First-principles data

PtCuIrRu (P4mm, tetragonal) was studied in DFT-r2SCAN, where its ρ_0λ within the basal plane equals 6.859 10⁻¹⁶ Ω m², its ρ × λ parallel to the c axis equals 12.09 10⁻¹⁶ Ω m², its Poisson's ratio from the Hill-averaged bulk and shear moduli equals 0.276, its polycrystalline longitudinal sound velocity equals 5.223 km/s, its transverse sound velocity v_t of the polycrystalline aggregate equals 2.904 km/s and its Debye temperature Θ_D from the average sound velocity equals 402.6 K.

LuTe3 (Cmcm) was studied in r2SCAN+rVV10, where its E_f equals -0.94 eV per atom.